Computed values

Task: estimate the r2SCAN+U result for O8 Ti3 V1 [C222].
Answer: density 3.90 g/cm³ and energy above competing phases 109 meV/atom

Task: estimate the r2SCAN+U result for iron chromite [I4$_{1}$/amd].
Answer: density 5.02 g/cm³ and energy above competing phases -50 meV/atom
Experiment gives FeCr2O4 (Fd-3m) a density of 5000 kg/m³.

Task: estimate the PBEsol result for Ni2CoGe [F-43m].
Answer: density 9.435 g/cm³, mean distance to the nearest neighbour 2.423 Å, lattice constant a 5.596 Å and mean distance from the Ge site to its 8 nearest neighbours 2.423 Å

Task: estimate the r2SCAN result for Ru2 S5 Sr1 [Pmn2$_{1}$].
Answer: density 5.14 g/cm³, energy above competing phases 99 meV/atom and cohesive energy 4.69 eV/atom